Simulation summary

hexagonal ScTiNbB6 (P-6m2, no. 187) | r2SCAN | bulk modulus K: 252 GPa